formula & space group & system & method & result \\
\hline
Mg$_{2}$Cd$_{4}$ZnSe$_{7}$ & No. 160 & - & GGA-PBEsol & elastic constant C13 36.16 GPa; elastic constant C33 84.69 GPa; elastic constant C44 13.82 GPa; Poisson's ratio (Hill average) 0.358; longitudinal speed of sound in a polycrystal 3.842 km/s; transverse speed of sound in a polycrystal 1.806 km/s \\
HgTl$_{2}$PbBr$_{4}$ & No. 12 & (100) plane strained biaxially by -1.5% & WC & mean electron mass 0.30 m_e \\
Ni$_{3}$Mn$_{3}$S$_{8}$ & No. 166 & - & r²SCAN & site moments (Mn) 3.28 μB \\
Au$_{2}$CuIn & No. 59 & - & GGA-PBEsol & density of states within about 0.2 eV of the Fermi level 0.304 states/eV per atom \\
LiIrO$_{2}$ & No. 164 & - & LDA & lowest optical phonon at the zone centre (negative if imaginary) -194.1 cm⁻¹; mean electronic relative permittivity 6.390; long-wavelength refractive index (mean over directions) 2.528; birefringence (extraordinary less ordinary index) -0.654 \\
MoOsB$_{4}$ & No. 51 & - & r²SCAN & calculated band gap 0.00 eV \\
CsRb$_{2}$CuO$_{2}$ & No. 139 & - & r2SCAN+rVV10 & energy above hull 35 meV/atom; cohesive energy 3.19 eV/atom; density 4.47 g/cm³ \\
(21$\bar{3}$1) Zr$_{3}$Cu$_{4}$Si$_{2}$ surface & No. 189 & - & r²SCAN & surface energy 2.08 J/m2 \\